DFT results

1. NaSmP2S6 (space group P2_1/c): r2SCAN-L cell volume (40 atoms) 884.4 Å³
2. MnCr2Se4 (space group C2/m): r²SCAN cell volume 293.0 Å³, number of formula units Z 2, volume per atom 20.93 Å³
3. Ge2C (space group P3m1): GFN1-xTB (tight binding) cell volume (Z = 2) 98.09 Å³
4. Sb2Te5 (space group Fdd2): MACE-MPA-0 (machine-learned potential) cell volume (56 atoms) 2423 Å³
5. TiMnFe2Ir2Al2 (space group P-4m2): WC cell volume (Z = 1) 102.2 Å³
6. NiRhAl2 (space group Fm-3m): DFT-LDA cell volume (Z = 4) 195.3 Å³
7. C4H6N4O3S2 (space group P-1): r2SCAN+D3(BJ)-ATM cell volume 402.4 Å³, number of formula units Z 2
8. Ta4Mn3 (space group I4/mmm): PET-OMat-S (machine-learned potential) cell volume 209.0 Å³, number of atoms in the cell 14
9. NpCo2 (space group R-3m): r²SCAN (remark: doubtful: the cells may be in different spin or electronic states, so their differences needn't come from the stated change) cell volume (hexagonal axes, Z = 6) 261.9 Å³
10. In3AlN3Sb (space group Pmm2): PET-OMat-S (machine-learned potential) cell volume (Z = 1) 147.8 Å³
11. YInS2 (space group R3m): MACE-MPA-0 (machine-learned potential) cell volume (hexagonal axes, 12 atoms) 315.0 Å³
12. InB7P5As3 (space group Cm): GGA-PBE cell volume 451.2 Å³, number of formula units Z 2, volume per atom 14.10 Å³
13. InGaTe3 (space group P6_3/mmc): GGA-PBEsol cell volume (10 atoms) 313.0 Å³
14. BaSr3Cd2Sb4 (space group Cm): SevenNet-0 (machine-learned potential) (remark: doubtful: it relaxed to a cell whose proportions differ from the given one's by over 8%) cell volume 728.0 Å³, number of formula units Z 2
15. Cd3Zn2S4Se (space group R3m): Stillinger-Weber (force field) cell volume (hexagonal axes) 696.5 Å³, number of formula units Z 3, volume per atom 23.22 Å³
16. ThMg35B72 (space group Cm): r²SCAN cell volume 2112 Å³, number of atoms in the cell 216
17. Sc2SnSe (space group R-3m): GGA-PBEsol cell volume (hexagonal axes) 259.5 Å³, number of atoms in the cell 12
18. Ba6CdSn3Nb2O18 (space group I4/m): r²SCAN cell volume (Z = 2) 864.6 Å³, volume per atom 14.41 Å³
19. ZrTi3O8 (space group Cmmm): GGA-PBE cell volume (24 atoms) 270.5 Å³
20. Pb3Ge5 (space group Pmm2): GGA-PBEsol cell volume 233.1 Å³, number of atoms in the cell 8, volume per atom 29.13 Å³
21. TiC (space group P6_3/mmc): BLYP cell volume 44.85 Å³, number of atoms in the cell 4
22. LiZrNiIn (space group P-43m): r²SCAN cell volume 266.6 Å³, number of formula units Z 4
23. Zr2TaIr (space group P4_2/mmc): r2SCAN+rVV10+SOC cell volume 147.8 Å³, number of formula units Z 2
24. AlTaO4 (space group P-4m2): GGA-PBE cell volume 60.62 Å³, number of formula units Z 1, volume per atom 10.10 Å³